Ba2SrCu6Al3 [C2/m]
functional: r2SCAN+D3(BJ)-ATM
energy of mixing from BaCu2Al and SrCu2Al in the R-3m structure: 3.843 meV/atom